DFT results

α-BaTi(PO4)2; DFT (r2SCAN); volume of the conventional unit cell (Z = 2) 332.9 Å³
Pd-Bi compound PdBi3 in R-3m; DFT (r2SCAN); cell volume (hexagonal axes, Z = 6) 717.4 Å³
G-phase Ta6Co16Si7; DFT (r2SCAN); unit cell volume (Z = 4) 1376 Å³
Nb-Pt compound Nb7Pt6 in R-3m; RPBE; unit cell volume (hexagonal axes) 676.5 Å³; number of formula units Z 3; volume per atom 17.34 Å³
RhTeS2 in C2/m; HISS; conventional cell volume (8 atoms) 165.5 Å³
Cu2O in Pn-3m; DFT-PBE; cell volume (Z = 2) 80.53 Å³
Sr4AsSe2I in P2/m; DFT-PBEsol; cell volume V (8 atoms) 254.0 Å³
zinc-blende CdTe in F-43m; PET-OMAD-S+D3(BJ) (machine-learned potential); unit cell volume (8 atoms) 263.7 Å³
La-Ni-Al compound LaNiAl5 in P4/mmm; DFT (r2SCAN); cell volume V (7 atoms) 129.7 Å³; volume per atom 18.53 Å³
B4N3P in P3m1; r2SCAN+rVV10 (remark: doubtful: the cell may not be fully relaxed); unit cell volume (Z = 2) 183.0 Å³
Lu-Ir-Be compound LuIr2Be2 in I4/mmm; DFT (r2SCAN); unit cell volume 145.2 Å³; number of formula units Z 2; volume per atom 14.52 Å³
RbNd(CO3)2 in C2/c; DFT (r2SCAN); unit-cell volume (Z = 4) 579.2 Å³
Pt-Zn-Al compound Pt2ZnAl in I4/mmm; DFT (r2SCAN); cell volume V (8 atoms) 113.5 Å³
CdHg3STe3 in Amm2; Stillinger-Weber (force field); volume of the unit cell 501.5 Å³; number of formula units Z 2; volume per atom 31.35 Å³
FeCoC2 (iron cobalt carbide) in Pmc2_1; DFT-PBE; unit cell volume 65.68 Å³; number of formula units Z 2
Sr2Ni4GaGe in P21/m; DFT (r2SCAN); unit cell volume 306.4 Å³; number of atoms in the cell 16